DFT results

Po3As2 (space group R-3m) by rev-vdW-DF2 => unit-cell volume (hexagonal axes, Z = 3) 452.8 Å³, volume per atom 30.18 Å³
Nb3VCr2Co2 intermetallic (space group Cmcm) by DFT (PBEsol) => unit-cell volume (Z = 4) 430.1 Å³, volume per atom 13.44 Å³